Computed values

| Formula | Space group | Theory | Total spin moment [μB/formula unit] |
|---|---|---|---|
| Ba2AgN | Cmcm | PBEsol | 0.00 |